Simulation summary

formula, symmetry, case, functional, remark, result
SnWO₄ (tin tungstate), Cmmm, -, DFT-r2SCAN, -, Curie Weiss temperature -528 K
Cd₂Zn₃S₂Se₃, R3m, +1% (112̄0) biaxial strain, PET-OMAD-S (machine-learned potential), -, lowest optical phonon at the zone centre (negative if imaginary) 30.74 cm⁻¹
BaLa₂O₄, Cmcm, -, DFT-r2SCAN, -, elastic constant (C44) 51.0 GPa; elastic constant (C55) 15.3 GPa; elastic constant (C66) 31.0 GPa
HfZrO₄ (HZO), Pc, "complex of Ga incorporated on the Hf sublattice and Sc incorporated on the Hf sublattice, chemically ordered alloy", DFT-HSE06, the host may rearrange around Ga_Hf–Sc_Hf(0), metastable transition level above valence band (0/-1) 1.43 eV; metastable transition level below conduction band (0/-1) 4.15 eV
KLaHgSe₃, Cmcm, -, r2SCAN+rVV10, -, "band centre from the valence band top (filled shells, Hg 5d) -6.56 eV; electrons per atom (filled shells, Se 4p) 4.8; band centre from the valence band top (filled shells, Se 4p) -1.46 eV"
pavonite (AgBi₃S₅), -, positive charge carriers (holes), r2SCAN with spin–orbit coupling, "The undoped crystal's own electrons and holes change the coefficient by 10 μV/K or more up to 10¹⁹ per cm³ at 600 K and up to 10²⁰ at 900 K, and the second set's often at heavier doping and lower temperature too. Those values, of which some even have their sign reversed, hang on the gap, and on giving electrons and holes the same relaxation time. r2SCAN usually makes a gap too narrow", highest power factor over relaxation time (300 K) 14 ×10¹⁰ W/(m K² s); highest power factor over relaxation time (600 K) 28 ×10¹⁰ W/(m K² s); highest power factor over relaxation time (900 K) 36 ×10¹⁰ W/(m K² s)
NaScPb2O6, R3, -, DFT-PBEsol, -, volume 13.3 Å³ per atom
YbFe₅P₃, Pnma, -, DFT-r2SCAN, -, net moment 0.00 μB per atom